First-principles data

monoclinic Nb2Co3B2 (C2/m) was studied in r²SCAN, where its net magnetic moment μ equals 0.0 μB/atom.

Within PBEsol, hexagonal ScCo6Ge6 (10-11) (P6/mmm) (d_slab = 7.5 Å) is found to have a vacuum work function of 4.9 eV.

Fe2IrPd (P4/mmm) was studied in r²SCAN, where its density of states at the Fermi energy equals 0.65 per eV per atom.

Within r²SCAN, La3Cu2In9 (Immm) is found to have an In 5s orbital occupancy per atom of 1.1, a barycentre of the filled part of the In 5s band referenced to the Fermi energy of -5.92 eV, an In 5p orbital occupancy per atom of 2.1 and a barycentre of the filled part of the In 5p band referenced to the Fermi energy of -2.94 eV.

orthorhombic DyRhO3 (201) (Pnma) was studied in r²SCAN, where its E_surf equals 1.9 J/m².

Within r²SCAN, trigonal Fr2Zr(PO4)2 (P-3m1) is found to have an E_form of -2.8 eV/atom.